We ran HSE06 on orthorhombic Sc$_4$NS$_3$ (No. 65) and found that its calculated band gap is 0.0 eV.
When SiSn (Pmma) is calculated with TPSS, the calculated band gap is 0.0 eV.
We ran PBEsol on monoclinic CdZn$_2$Te$_3$ (No. 9) ((001) in-plane biaxial strain of +1.5%, no out-of-plane cell relaxation) and found that its calculated band gap is 0.8 eV.
When hexagonal CaLiP (No. 194) is calculated with GW (G0W0 from r2SCAN), the calculated band gap is 2.6 eV.
When tetragonal InGa$_2$Sb$_3$ (No. 119) (P = 1 GPa) is calculated with SCAN+rVV10, the calculated band gap is 0.0 eV.
When monoclinic AuGaSe$_2$ (No. 9) is calculated with HSE06, the calculated band gap is 1.8 eV.
We ran r2SCAN+rVV10 on orthorhombic ordered RbTe$_{0.5}$S$_{0.5}$ (No. 62) and found that its calculated band gap is 2.1 eV.
We ran HSE06 on monoclinic C$_8$H$_7$O$_2$RbTe (No. 14) and found that its calculated band gap is 2.6 eV.
When tetragonal ScCo$_4$Ge$_2$ (No. 136) is calculated with r²SCAN, the calculated band gap is 0.0 eV.
When α-AlO(OH) is calculated with HSE06, the calculated band gap is 7.6 eV.
When SrSc(PO4)2 (C2/m) is calculated with HSE06, the calculated band gap is 2.0 eV.
We ran HSE06 on Fr2AgCuF6 (I4/mmm) and found that its calculated band gap is 1.9 eV.